With DFT (r2SCAN), we obtain for tetragonal yttrium dicarbide (space group I4/mmm, #139) a shear modulus of 47 GPa and a Young's modulus E of 124 GPa.
With DFT (r2SCAN), we obtain for Sc3RhGa3Si2 (space group P-62m) a shear modulus of 77.8 GPa, a Young's modulus E of 191 GPa, a Poisson's ratio of 0.23, a crystallographic density D_x of 5.54 g cm⁻³, an inverse volume compressibility of 117 GPa and a universal anisotropy index A^U of 0.19.
With DFT (r2SCAN), we obtain for Cr2GaC (space group R3m) a shear modulus of 108 GPa, a Young's modulus E of 259 GPa, a Poisson's ratio of 0.20, a crystallographic density D_x of 6.76 g cm⁻³, an inverse volume compressibility of 144 GPa and a universal anisotropy index A^U of 0.05. As measured, Cr2GaC (MAX 211) has a bulk modulus of 188 GPa (anvil cell compression). As measured, Cr2GaC (P63/mmc) has a density of 6.81 g/cm³ (theoretical density from lattice parameters).
With DFT (r2SCAN), we obtain for tetragonal CrAgAl₂ (space group P4/mmm, #123) a shear modulus of 64.9 GPa, a Young's modulus E of 164 GPa, a Poisson's ratio of 0.26, a crystallographic density D_x of 5.89 g cm⁻³, an inverse volume compressibility of 112 GPa and a universal anisotropy index A^U of 1.0.
With DFT (r2SCAN), we obtain for monoclinic Cd₄SiS₆ (space group Cc, #9) a shear modulus of 19 GPa and a Young's modulus E of 50 GPa.
With DFT (r2SCAN), we obtain for monoclinic PrP₂ (praseodymium diphosphide) (space group P2₁/c, #14) a shear modulus of 50.2 GPa, a Young's modulus E of 124 GPa, a Poisson's ratio of 0.24, a crystallographic density D_x of 5.05 g cm⁻³, an inverse volume compressibility of 79.2 GPa and a universal anisotropy index A^U of 0.15.
Calculations on rhombohedral CsHf₂(AsO₄)₃ (space group R3̄c, #167) with r2SCAN+rVV10 yield a shear modulus of 43 GPa and a Young's modulus E of 112 GPa.
Calculations on triclinic K₂Mn₇Fe₄O₂₀(OH)₂ (space group P1̄, #2) with r2SCAN+U yield a shear modulus of 73 GPa and a Young's modulus E of 186 GPa.
Calculations on tetragonal CuPSe₃ (space group P4₂/mnm, #136) with DFT (r2SCAN) yield a shear modulus of 12.1 GPa, a Young's modulus E of 31.2 GPa, a Poisson's ratio of 0.29, a crystallographic density D_x of 4.47 g cm⁻³, an inverse volume compressibility of 22.4 GPa and a universal anisotropy index A^U of 0.87.
Calculations on orthorhombic LaSb₃O₉ (space group Cmcm, #63) with DFT (r2SCAN) yield a shear modulus of 61.8 GPa, a Young's modulus E of 163 GPa, a Poisson's ratio of 0.32, a crystallographic density D_x of 6.25 g cm⁻³, an inverse volume compressibility of 150 GPa and a universal anisotropy index A^U of 2.8.
With DFT (r2SCAN), we obtain for hexagonal CaAgTl (space group P6̄m2, #187) a shear modulus of 23 GPa and a Young's modulus E of 59 GPa.
With DFT (r2SCAN), we obtain for hexagonal YbAuIn (space group P6̄2m, #189) a shear modulus of 28.9 GPa, a Young's modulus E of 76.6 GPa, a Poisson's ratio of 0.33, a crystallographic density D_x of 11.7 g cm⁻³, an inverse volume compressibility of 73.3 GPa and a universal anisotropy index A^U of 0.94.
With r2SCAN+rVV10, we obtain for monoclinic C₅H₅BrCuN₃O₂ (space group P2₁/c, #14) a shear modulus of 6.0 GPa, a Young's modulus E of 16.1 GPa, a Poisson's ratio of 0.35, a crystallographic density D_x of 2.51 g cm⁻³, an inverse volume compressibility of 16.7 GPa and a universal anisotropy index A^U of 3.3.
Calculations on Sc3MgCo (space group P21/m) with DFT (r2SCAN) yield a shear modulus of 23.4 GPa, a Young's modulus E of 61.4 GPa, a Poisson's ratio of 0.31, a crystallographic density D_x of 3.36 g cm⁻³, an inverse volume compressibility of 53.7 GPa and a universal anisotropy index A^U of 2.0.
Calculations on Th5Si6 (space group Cmmm) with DFT (PBEsol) yield a shear modulus of 47 GPa and a Young's modulus E of 124 GPa.
Calculations on hexagonal TiMo₃B₈ (space group P6̄m2, #187) with DFT (r2SCAN) yield a shear modulus of 243 GPa and a Young's modulus E of 571 GPa.
Calculations on cubic Fe₂CoGa (space group F4̄3m, #216) with DFT (r2SCAN) yield a shear modulus of 58.1 GPa, a Young's modulus E of 157 GPa, a Poisson's ratio of 0.35, a crystallographic density D_x of 8.49 g cm⁻³, an inverse volume compressibility of 173 GPa and a universal anisotropy index A^U of 7.3.
Calculations on tetragonal Ac₂ZnO₂ (space group I4/mmm, #139) with DFT (r2SCAN) yield a shear modulus of 19 GPa and a Young's modulus E of 51 GPa.
With DFT (r2SCAN), we obtain for cubic LiZnP (lithium zinc phosphide) (space group F4̄3m, #216) a shear modulus of 57.2 GPa, a Young's modulus E of 135 GPa, a Poisson's ratio of 0.18, a crystallographic density D_x of 3.69 g cm⁻³, an inverse volume compressibility of 70.0 GPa and a universal anisotropy index A^U of 0.04.
With DFT (r2SCAN), we obtain for tetragonal CaSc₄Ga₅ (space group P4/mmm, #123) a shear modulus of 32.3 GPa, a Young's modulus E of 84.3 GPa, a Poisson's ratio of 0.30, a crystallographic density D_x of 4.81 g cm⁻³, an inverse volume compressibility of 71.0 GPa and a universal anisotropy index A^U of 5.4.
With DFT (r2SCAN), we obtain for Li2HgSiO4 (space group I-42m) a shear modulus of 43 GPa and a Young's modulus E of 112 GPa.
Calculations on triclinic AsTeSe₂ (space group P1, #1) with r2SCAN+rVV10 yield a shear modulus of 5.8 GPa, a Young's modulus E of 14.4 GPa, a Poisson's ratio of 0.23, a crystallographic density D_x of 4.70 g cm⁻³, an inverse volume compressibility of 7.2 GPa and a universal anisotropy index A^U of 4.0.
With DFT (r2SCAN), we obtain for Mn5Ga2Si (space group I4/mmm) a shear modulus of 85 GPa and a Young's modulus E of 209 GPa.
With DFT (r2SCAN), we obtain for Pd6In2B (space group P4/mmm) a shear modulus of 39.5 GPa, a Young's modulus E of 109 GPa, a Poisson's ratio of 0.38, a crystallographic density D_x of 10.6 g cm⁻³, an inverse volume compressibility of 157 GPa and a universal anisotropy index A^U of 1.5.